Simulation summary

| formula | space group | method | result |
|---|---|---|---|
| AgIn2SbTe2 | I-4m2, No. 119 | r²SCAN+rVV10 | elastic constant C11 71.7 GPa; elastic constant C12 25.1 GPa; elastic constant C13 37.9 GPa; elastic constant C33 58.1 GPa; elastic constant C44 20.6 GPa; elastic constant C66 9.8 GPa |
| beta-silver metavanadate | Cm, No. 8 | DFT (r2SCAN) | elastic constant C44 9.9 GPa; elastic constant C55 31.9 GPa; elastic constant C66 14.9 GPa; elastic constant C15 7.5 GPa; elastic constant C25 12.7 GPa; elastic constant C35 -3.5 GPa |
| Al11S16 | P-4m2, No. 115 | DFT (r2SCAN) | elastic constant C11 146 GPa; elastic constant C12 37.2 GPa; elastic constant C13 68.8 GPa; elastic constant C33 111 GPa; elastic constant C44 55.6 GPa; elastic constant C66 22.2 GPa |
| ordered VGa0.25Al0.75 | C2/m, No. 12 | DFT (r2SCAN) | elastic constant C44 130 GPa; elastic constant C55 67.0 GPa; elastic constant C66 153 GPa; elastic constant C15 24.2 GPa; elastic constant C25 17.1 GPa; elastic constant C35 4.3 GPa |
| Y6SbAs2S3 | C2/m, No. 12 | DFT (r2SCAN) | elastic constant C44 83.3 GPa; elastic constant C55 45.5 GPa; elastic constant C66 43.3 GPa; elastic constant C15 18.0 GPa; elastic constant C25 -9.9 GPa; elastic constant C35 -7.9 GPa |
| Ba8PdO2 | C2/m, No. 12 | r²SCAN+rVV10 | elastic constant C46 -0.2 GPa |
| Y3PtZn3 | Imm2, No. 44 | DFT (r2SCAN) | elastic constant C44 33.0 GPa; elastic constant C55 17.0 GPa; elastic constant C66 41.3 GPa |
| ordered La2In0.5Ga0.5 | C2/m, No. 12 | DFT (r2SCAN) | elastic constant C11 54.9 GPa; elastic constant C12 22.5 GPa; elastic constant C13 22.8 GPa; elastic constant C22 71.9 GPa; elastic constant C23 30.7 GPa; elastic constant C33 79.4 GPa |
| kyanite-type Al2GeO5 | - | DFT (r2SCAN) | elastic constant C45 -5.2 GPa; elastic constant C46 -6.3 GPa; elastic constant C56 24.7 GPa |